| Formula | Symmetry | Theory | Remark | Result | lab value |
|---|---|---|---|---|---|
| Heusler Fe2TiSn | Fm-3m, #225 | r²SCAN | - | θCW 551 K | - |
| AcMnIO6 | P312, #149 | r²SCAN | - | θCW -18 K | - |
| WTeCl9 | P-1, #2 | r2SCAN+U+rVV10 | - | θCW 12 K | - |
| Cs3VCl6·4H2O | Immm, #71 | r2SCAN+U | - | θCW -0.42 K | - |
| Mg2Al3CrS8 | R-3m, #166 | r²SCAN | - | θCW -25 K | - |
| Co3(BO3)2 (cobalt(II) orthoborate) | P21212, #18 | r2SCAN+U | - | θCW -23 K | Co3(BO3)2 (kotoite, Pnnm): Curie-Weiss temperature -63 K (polycrystal, magnetic susceptibility) |
| EuNiSi2 | Cmcm, #63 | r2SCAN+U | - | θCW -58 K | - |
| chenite (Pb4Cu(SO4)2(OH)6) | - | r2SCAN+U | - | θCW 0.26 K | - |
| Ba3NbF10 | Cmcm, #63 | r²SCAN | - | θCW -0.23 K | - |
| ZrFeAl5 | P4/mmm | r²SCAN | The state that began with all its spins parallel has lost its moments, and lies 43 meV per spin above this order in r2SCAN, which is far less than parallel spins do in the model. So its spins don't follow the model, and none of these values can be relied on | θCW -244 K | - |
| TlCu5V3O13 | P-1, #2 | r2SCAN+U | - | θCW -26 K | - |
| BaCo(SeO3)2 | C2/c, #15 | r2SCAN+U | - | θCW -16 K | - |
| RbLiCoBr4 | P21/m, #11 | r2SCAN+U+rVV10 | - | θCW -7.2 K | - |
| C30H30Gd2N2O16 | P-1, #2 | r2SCAN+rVV10 | - | θCW 0.15 K | - |
| V3Rh2Pt | Imma, #74 | r²SCAN | - | θCW -255 K | - |
| Ba3MgRe2O9 | P-3m1, #164 | r²SCAN | - | θCW -379 K | - |
| La3MnGaS7 | P63, #173 | r²SCAN | - | θCW -398 K; maximum spin-wave velocity 19 km/s; slowest spin-wave velocity vsw 1.2 km/s | - |
| MgMn5FeO12 | P1, #1 | r2SCAN+U+rVV10 | - | θCW -55 K | - |
| CuCdPdO4 | Imma | r2SCAN+U | - | θCW -2.4 K | - |
| Rb2BaFeO4 | I-4, #82 | r2SCAN+U | - | θCW -8.7 K | - |
| GdYI6 | C2 | r2SCAN+rVV10 | - | θCW -0.47 K | - |
| Fe2P2O7 (iron(II) diphosphate) | C2/m, #12 | r2SCAN+U | - | θCW -2.8 K | - |
| SrCuP2O7 | P21/c | r2SCAN+U | - | θCW -1.4 K | - |
| GdCrO3 (gadolinium orthochromite) | Pnma, #62 | r²SCAN | - | θCW -79 K | Curie-Weiss temperature -20 K (magnetic susceptibility) |